Compound	Symmetry	System	observed	Method	Result
Ag3RhCl6	P21/c	-	-	HSE	calculated E_g (direct) 2.52 eV; calculated band gap with SOC 2.51 eV
Mg₂NbN₃	Cmc2₁	-	-	r²SCAN	calculated E_g (direct) 3.19 eV
aluminum niobate	I4₁md	-	-	HSE	calculated E_g (direct) 3.67 eV; calculated band gap with SOC 3.66 eV
CsK₂MnH₆	I4/mmm	-	-	HSE	calculated E_g (direct) 2.04 eV
calcite-type GaBO3	R-3c	on the r2SCAN structure	-	PBEsol-1/2	calculated E_g (direct) 6.45 eV
BaCO3	Pmmn	-	BaCO3 (witherite, Pnma): density 4.308 g/cm³ (calculated from unit cell)	HSE	calculated E_g (direct) 6.52 eV; calculated band gap with SOC 6.46 eV; crystal density 4.85 g cm⁻³; energy relative to competing phases 76 meV atom⁻¹
PtGeS	Pca2₁	-	-	HSE	calculated E_g (direct) 1.96 eV; calculated band gap with SOC 1.40 eV; calculated minimum direct band gap with spin-orbit coupling 1.94 eV
Rb₂SnH₄	P2₁/m	-	-	HSE	calculated E_g (direct) 2.79 eV; calculated band gap with SOC 2.78 eV; calculated minimum direct band gap with spin-orbit coupling 2.78 eV
Mn3WO6	R3	-	-	r2SCAN+U	calculated E_g (direct) 2.24 eV; calculated band gap with SOC 2.09 eV
Zn2In3VO9	Cmcm	-	-	HSE	calculated E_g (direct) 3.64 eV; crystal density 6.29 g cm⁻³; energy relative to competing phases 20 meV atom⁻¹
SrCu₂O₂	I4₁/amd	structure from r2SCAN relaxation	band gap 3.3 eV (tetragonal, direct)	HISS	calculated E_g (direct) 3.76 eV
C₂₀H₁₃Cl₂N₃	P-1	-	-	r2SCAN+rVV10	calculated E_g (direct) 3.28 eV
antimony selenoiodide	Pnma	structure from r2SCAN with the rVV10 vdW correction	-	QSGW	calculated E_g (direct) 2.45 eV
Ba₃YBi₃	Cmce	-	-	HSE	calculated E_g (direct) 1.27 eV; calculated band gap with SOC 0.89 eV
Ca₃NCl₃	P2₁/m	-	-	HSE	calculated E_g (direct) 3.76 eV; calculated band gap with SOC 3.76 eV
CsVSe2	C2/c	-	-	HSE	calculated E_g (direct) 1.10 eV